Crystal  Space group  Functional  Volume of the unit cell [Å³]  Number of formula units Z
L12 Fe3Pt  Pm-3m  DFT (r2SCAN)  52.55  1